Simulation summary

| compound | symmetry | case | functional | zero-phonon line for electron capture in charge state 0 [eV] | Franck–Condon shift for electron capture at charge 0 [eV] | mean phonon energy ħω for electron capture at q = 0 [meV] | lower limit of the Huang-Rhys parameter for electron capture at q = 0 | classical ΔE$_{b}$ for nonradiative electron capture at charge 0 [eV] | emission peak energy for radiative electron capture in charge state 0 [eV] |
|---|---|---|---|---|---|---|---|---|---|
| monoclinic K$_{2}$AgAs$_{3}$Se$_{6}$ | #14 | Sn incorporated on the As sublattice (SnAs), Wyckoff position 4e at (0.39, 0.17, 0.51) | r2SCAN+rVV10 with HSE06 band edges | 1.43 | 0.27 | 18 | 15.1 | 1.28 | 1.17 |